* C12H22F3OP (Cc): r2SCAN+rVV10 ΔE(VB1–VB2) 0.00 eV
* CsCeF5 (P2_1/c, monoclinic): r²SCAN ΔE(VB1–VB2) 0.00 eV
* ThAs8O18 (C2/c): r²SCAN ΔE(VB1–VB2) 0.00 eV